Simulation summary

amorphous Zn39Ga31In25Al5 oxide / r2SCAN with HSE06's shift (remark: a learned potential made the glass) / optical constant n at 633 nm: 1.982
glassy In₂O₃-ZnO-ZrO₂ (28.7 mol% ZrO₂ and 25 mol% In₂O₃, balance ZnO) / r2SCAN with HSE06's shift (remark: a learned potential made the glass) / optical constant n at 633 nm: 2.094
glassy In₂O₃-SiO₂ (26.1 mol% SiO₂, balance In₂O₃) / r2SCAN with HSE06's shift (remark: a learned potential made the glass) / optical constant n at 633 nm: 2.015
glassy In₂O₃-SiO₂-Ga₂O₃ (38.8 mol% In₂O₃ and 16.3 mol% Ga₂O₃, balance SiO₂) / r2SCAN with HSE06's shift (remark: a learned potential made the glass) / optical constant n at 633 nm: 1.844